Calculated properties

At the r2SCAN+rVV10 level, Gd4BiO4Br (P42/mmc) shows a total magnetic moment per formula unit of 0.00 μB.
According to vdW-DF-cx, Tl3(BH4)Cl2 (P3m1, #156) has a total magnetic moment per formula unit of 0.00 μB.
According to r²SCAN, Ti2Nb2C3 (R-3m, #166) has a magnetic moment per formula unit of 0.00 μB.
At the HSE06 level, Pr2CoCu3B4 (C222) (remark: another spin order may be lower) shows a total magnetic moment of 5.57 μB per formula unit.